## Ba5Nb4O15 (barium niobium oxide) [#164], (0001) surface, outermost layer Ba, subsurface 3 O, from the bulk band edges
r2SCAN results
surface ionization energy: 5.18 eV

## Lu-Zr-In compound LuZr3In2 [#164], with the lattice vectors of HfZr3In2
HSEsol results
density of states within about 0.2 eV of the Fermi level: 0.630 states/eV per atom

## InV(BF4)F2 [P1]
r2SCAN+U+rVV10 results
energy above hull: 146 meV/atom
density: 3.44 g/cm³

## Sc3OsZn2 [Cmmm]
r2SCAN results
mean Bader basin volume (Sc): 11.2 Å³
mean Bader basin volume (Os): 28.2 Å³
mean Bader basin volume (Zn): 22.5 Å³

## Ag3CuSeTe [#199]
HSE06+D3 results
bulk modulus in HSE06: 57 GPa
shear modulus in HSE06: 17 GPa
Young's modulus in HSE06: 45 GPa
mean sound speed: 1.62 km/s
shear modulus of the softest plane and direction: 13.9 GPa

## C12H17AlK4O18 [#2]
r2SCAN+rVV10 results
mean Bader charge (K): 0.89 e
mean Bader charge (Al): 2.59 e
mean Bader charge (H): 0.35 e
mean Bader charge (C): 0.94 e
mean Bader charge (O): -1.30 e

## Bi2NiO6 (bismuth nickel oxide) [#136], at T = 600 K
r2SCAN+U results
cubic forces at classical thermal displacements percent of harmonic: 22
four phonon percent of heat carrying phonons scattering: 12
tunnelling percent of conductivity: 7

## NbFeAs [P-62m]
r2SCAN results
remark: not the ground state; doubtful: it relaxed to a cell whose proportions differ from the given one's by over 8%
net moment: 0.81 μB/atom

## Co-Pt-Zn compound CoPt6Zn [#123]
r2SCAN results
site moments (Co): 2.32 μB

## AsInS4 [#82], S-on-As antisite (S_As), at the chemical potential limit most favorable to the defect
r2SCAN+rVV10 with HSE06 band edges results
formation energy with Fermi level at valence band top (charge +1): 0.45 eV
formation energy with Fermi level at valence band top (charge 0): 1.65 eV
formation energy with Fermi level at valence band top (charge -1): 3.23 eV

## KMn2Cl6 [C2/m]
r2SCAN+U+rVV10 results
magnetisation: 0.44 T

## AsBaCa2P [#99]
M06-SX results
calculated band gap: 2.31 eV

## CsCeNiS3 (cesium cerium nickel sulfide) [#63]
r2SCAN+rVV10 results
mean Bader charge (Cs): 0.81 e
mean Bader charge (Ce): 1.90 e
mean Bader charge (Ni): 0.54 e
mean Bader charge (S): -1.08 e

## C10H16ClN2S4Sb [#2]
r2SCAN+rVV10 results
energy above hull: 138 meV/atom
cohesive energy: 4.28 eV/atom
density: 1.97 g/cm³
formation energy with spin-orbit coupling: -0.151 eV/atom

## V-Cr-Fe compound V6CrFe2 [#164]
r2SCAN results
net moment: 0.14 μB/atom

## Pm-3m TiTc(100) on I41/amd ScVO4(110)
r2SCAN+rVV10 with HSE06 band edges results
remark: this method failed a lab check: a barrier's change between two metals on one substrate
electron barrier: 0.399 eV
hole barrier: 3.74 eV